Ta2BSb in P63/mmc, hexagonal
functional: r2SCAN
unscreened free-carrier plasma energy ħω_p: 3.20 eV
smallest principal Drude plasma energy ħω_p: 2.85 eV
lowest plasmon frequency: 20.41 eV
−ε′/ε″ (633 nm): 0.14
solar energy absorption of an opaque layer: 46 %
T_vis of a 10 nm film: 29 %

half-Heusler TaRuSb, V_{Ta}
functional: r2SCAN with HSE06 band edges
300 K emission peak width (FWHM) for capture of a VBM hole by the 0 charge state: 0.25 eV

Cu3W13 in Amm2, orthorhombic
functional: PBEsol
near-Fermi-level density of states (DOS, window half-width ≈ 0.4 eV): 0.721 states/eV per atom

CsK3Zn2Sn2 in Pm
functional: r2SCAN
EFG tensor eigenvalue Vzz for Cs: -4.91 ×10²¹ V/m²
Cs quadrupolar asymmetry parameter ηQ: 0.06
unsigned quadrupole coupling constant (QCC) of Cs: 0.407 MHz
position of the highest-frequency peak in the cesium NQR spectrum: 0.087 MHz
EFG tensor eigenvalue Vzz for Zn: -12.9 ×10²¹ V/m²
Zn quadrupolar asymmetry parameter ηQ: 0.26

Ba3SeF3 in R-3, rhombohedral
functional: HSE06
calculated Eg (direct): 0.93 eV
bandgap calculated with spin–orbit coupling (SOC): 0.93 eV

SrAgScTe2Se in Cmcm, orthorhombic
functional: r2SCAN+rVV10
K0: 49 GPa

LiBaMgGaSiN4 in I-4, tetragonal, site: Ba1
functional: an estimate of Ce³⁺'s light (r2SCAN+U ΔSCF and a learned potential's force constants)
predicted Stokes shift ΔS of the Ce³⁺ activator: 0.18 eV
est. emission FWHM per band (Ce³⁺ doublet, 300 K): 172 meV

ordered In0.875Al0.125Sb in F-43m, cubic, (110) surface
functional: RPBE
remark: relaxed again to a volume 9% larger than its try's
H adsorption energy (RPBE): 0.54 eV

C11H9Cl2N3O4 in P-1, triclinic
functional: r2SCAN+rVV10
E_f: -0.29 eV/atom

La2Ir3Ga5 in Ibam
functional: r2SCAN
number of 5d electrons per lanthanum atom in filled states: 2.1
band center ε_5d − EF of occupied La states: -2.64 eV
number of 4f electrons per lanthanum atom in filled states: 0.2
band center ε_4f − EF of occupied La states: -1.78 eV
number of 5d electrons per iridium atom in filled states: 8.0
band center ε_5d − EF of occupied Ir states: -2.54 eV

α-calcium fluoride, V_{Ca}
functional: HSE06
remark: shallow levels aren't counted
minimum stable charge: -2 e

MgPtCuZn in I-4m2
functional: r2SCAN
unsigned quadrupole coupling constant (QCC) of Cu: 20.4 MHz
position of the highest-frequency peak in the copper NQR spectrum: 10.2 MHz
EFG tensor eigenvalue Vzz for Zn: -2.03 ×10²¹ V/m²
Zn quadrupolar asymmetry parameter ηQ: 0.00
unsigned quadrupole coupling constant (QCC) of Zn: 6.00 MHz
position of the highest-frequency peak in the zinc NQR spectrum: 1.80 MHz

ordered CaZr0.5Ti0.5O3 in C2/m, monoclinic
functional: r2SCAN+D3(BJ)-ATM
static dielectric constant ε0: 79.9

Li2NiN in P-3m1, double counting: fixed, bands: r2scan, kelvin: 600
functional: r2SCAN+DMFT at 600 K with a fixed double counting, paramagnetic
paramagnetic DMFT band gap: 0.0 eV
max. long-lived local moment mz (DMFT, PM phase): 0.20 μB
maximum instantaneous local moment along a single axis (DMFT): 1.07 μB

Ac2SeSCl2 in P-4m2, tetragonal
functional: SevenNet-l3i5 (machine-learned potential)
mean atomic volume: 31.4 Å³ per atom

Rb4NiAs2 in R-3m, rhombohedral
functional: r2SCAN+rVV10 shifted to the HSE06 gap
calculated absorption onset relative to the band gap: 0.09 eV
photon energy hν at the 10 per micron onset of direct absorption: 2.04 eV
theoretical maximum power conversion efficiency of a 0.5 μm thick solar cell from direct absorption: 25.0 %

TaNi5Cu2 in I4/mmm, tetragonal
functional: r2SCAN
modulus of rigidity: 87.6 GPa
Young's modulus of elasticity: 231 GPa
Poisson ratio (ν): 0.32
calculated density: 10.9 g cm⁻³
bulk modulus B: 213 GPa
universal anisotropy index A^U: 0.86

Cs2RbCu2Br6 in P-1
functional: r2SCAN+U+rVV10
distance to the convex hull: 48 meV per atom
calculated density: 4.02 g cm⁻³

AgAuZn4 in C2/m, monoclinic
functional: r2SCAN
unscreened free-carrier plasma energy ħω_p: 8.10 eV
smallest principal Drude plasma energy ħω_p: 6.87 eV
lowest plasmon frequency: 10.11 eV
−ε′/ε″ (633 nm): 0.86
solar energy absorption of an opaque layer: 23 %
T_vis of a 10 nm film: 21 %

GeSe2 (germanium diselenide) in I-42d, tetragonal
functional: derived from AMSET without the carriers' screening of phonons (r2SCAN's bands fitted to HSE06's, with spin-orbit coupling), and from the phonons' Boltzmann equation (r2SCAN)
peak n-type ZT at 300 K with the calculated lattice thermal conductivity: 0.0453

Gd2Mo2O7 in I41/a, tetragonal
functional: r2SCAN+U
number of 5d electrons per gadolinium atom in filled states: 1.1
centroid of the occupied Gd 5d PDOS (E_VBM = 0): -4.52 eV
number of 4f electrons per gadolinium atom in filled states: 7.1
centroid of the occupied Gd 4f PDOS (E_VBM = 0): -4.16 eV
number of 4d electrons per molybdenum atom in filled states: 3.7
centroid of the occupied Mo 4d PDOS (E_VBM = 0): -3.95 eV

Sc4InSnC2 in P-6m2, hexagonal
functional: r2SCAN
unscreened free-carrier plasma energy ħω_p: 4.30 eV
smallest principal Drude plasma energy ħω_p: 0.35 eV
lowest plasmon frequency: 13.01 eV
−ε′/ε″ (633 nm): 0.09
solar energy absorption of an opaque layer: 47 %
T_vis of a 10 nm film: 37 %

K3GaP2O8 in C2/m, monoclinic
functional: HSE06+BSE
lowest direct exciton binding energy: 1.222 eV
refractive index n at 589 nm with electron-hole interaction: 1.685

Cu3AsSe4 in I-42m, tetragonal, positive charge carriers (holes)
functional: r2SCAN + SOC
remark: The undoped crystal's own electrons and holes change the coefficient by 10 μV/K or more up to 10²¹ per cm³ at 300 K, up to 10²¹ at 600 K and up to 10²¹ at 900 K, and the second set's often at heavier doping and lower temperature too. Those values hang on the overlap, and on giving electrons and holes the same relaxation time. r2SCAN can close a real gap. HSE06 gives these bands no gap
thermopower S with 1e+18 carriers/cm³ at 600 K: 35 μV K⁻¹
thermopower S with 1e+19 carriers/cm³ at 600 K: 36 μV K⁻¹
thermopower S with 1e+20 carriers/cm³ at 600 K: 37 μV K⁻¹
thermopower S with 1e+21 carriers/cm³ at 600 K: 42 μV K⁻¹

Fr3MnH6 in Fm-3m, cubic
functional: HSE06
calculated E_gap: 0.00 eV

Ti2CuBi3 in P-4m2, tetragonal
functional: r2SCAN
DOS at the Fermi level: 0.67 per eV per atom

ordered Mg0.25Cd0.25Zn0.5S in I-42m, tetragonal, Cu_{Zn}, on 1 of 8 sublattice sites
functional: r2SCAN+D3(BJ)-ATM
substitution energy: 2.08 eV

rock-salt AgF in Fm-3m
functional: r2SCAN + SOC
remark: The undoped crystal's own electrons and holes change the coefficient by 10 μV/K or more up to 10²¹ per cm³ at 300 K, up to 10²¹ at 600 K and up to 10²¹ at 900 K, and the second set's often at heavier doping and lower temperature too. Those values hang on the overlap, and on giving electrons and holes the same relaxation time. r2SCAN can close a real gap. HSE06 gives these bands a gap of 1.31 eV
intrinsic Seebeck coefficient at 300 K: 38 μV K⁻¹
intrinsic Seebeck coefficient at 600 K: 21 μV K⁻¹
intrinsic Seebeck coefficient at 900 K: 10 μV K⁻¹

ScNi5P in P4/mmm, tetragonal
functional: r2SCAN
number of 3d electrons per scandium atom in filled states: 2.0
band center ε_3d − EF of occupied Sc states: -2.77 eV
number of 3d electrons per nickel atom in filled states: 8.9
band center ε_3d − EF of occupied Ni states: -2.29 eV
number of 3p electrons per phosphorus atom in filled states: 3.8
band center ε_3p − EF of occupied P states: -5.88 eV

Mg2Pd8Ag in C2/m, monoclinic
functional: r2SCAN
average interband ε₂ between 800 and 2500 nm: 46

Sc5As4Se in Immm, orthorhombic
functional: r2SCAN
remark: metallic, and in good metals electrons carry most of the heat
Wiedemann–Franz estimate of κe at T = 300 K: 41 W m-1 K-1
B/G: 1.45
longitudinal acoustic velocity: 5.99 km/s
transverse speed of sound: 3.59 km/s
average sound velocity: 3.97 km/s
Debye temperature: 432 K
amorphous limit of the lattice thermal conductivity: 0.98 W m-1 K-1

AgCuF4 in P21/c
functional: r2SCAN
B/G: 2.48
longitudinal acoustic velocity: 3.86 km/s
transverse speed of sound: 1.98 km/s
average sound velocity: 2.21 km/s
Debye temperature: 280 K
amorphous limit of the lattice thermal conductivity: 0.79 W m-1 K-1